First-principles data

Within PBEsol+DMFT, RhAl₅ (space group P3̄m1, trigonal) is found to have a Sommerfeld parameter γ of 6.972 mJ/(mol K²).
Ni₃AuN (space group Cmmm, orthorhombic) was studied in r2SCAN, where its formation energy relative to the convex hull equals 46 meV atom⁻¹, its energy of cohesion equals 4.43 eV/atom, its density of states at the Fermi level equals 0.68 per eV per atom, its bare Sommerfeld coefficient equals 7.95 mJ/(mol K²), its D_calc equals 11.58 g/cm3 and its formation energy with SOC equals -0.004 eV/atom.
Within PBEsol+DMFT, Ba₂Mn₂Rh₂As₃P (space group C2, monoclinic) (at 1.5 GPa) is found to have a Sommerfeld parameter γ of 25.72 mJ/(mol K²).
Ta4CoRh5 (space group P-1) was studied in r2SCAN, where its formation energy relative to the convex hull equals 73 meV atom⁻¹, its energy of cohesion equals 6.83 eV/atom, its density of states at the Fermi level equals 0.75 per eV per atom, its bare Sommerfeld coefficient equals 17.6 mJ/(mol K²), its D_calc equals 14.36 g/cm3 and its formation energy with SOC equals -0.458 eV/atom.
Within r2SCAN, AgRhSnS₄ (space group Imma, orthorhombic) is found to have a Cv (T = 50 K) of 38.5 J/(mol K), a Cv (T = 100 K) of 86.1 J/(mol K), a Cv (T = 200 K) of 138.6 J/(mol K), a Cv (T = 298 K) of 156.8 J/(mol K), a Cv (T = 600 K) of 170.1 J/(mol K) and a Cv (T = 1000 K) of 172.9 J/(mol K).
Within PBEsol+DMFT, MgTiIrPt (space group I4̄m2, tetragonal) is found to have a Sommerfeld parameter γ of 2.952 mJ/(mol K²).
V4Fe2N (space group Fd-3m) was studied in r2SCAN, where its formation energy relative to the convex hull equals 55 meV atom⁻¹, its energy of cohesion equals 5.16 eV/atom, its density of states at the Fermi level equals 0.59 per eV per atom, its bare Sommerfeld coefficient equals 9.73 mJ/(mol K²) and its D_calc equals 6.82 g/cm3.
Within r2SCAN, Sr₃Pt₂Sn₄ (space group C2/m, monoclinic) is found to have a formation energy relative to the convex hull of 39 meV atom⁻¹, an energy of cohesion of 4.12 eV/atom, a density of states at the Fermi level of 0.25 per eV per atom, a bare Sommerfeld coefficient of 5.31 mJ/(mol K²), a D_calc of 7.71 g/cm3 and a formation energy with SOC of -0.790 eV/atom.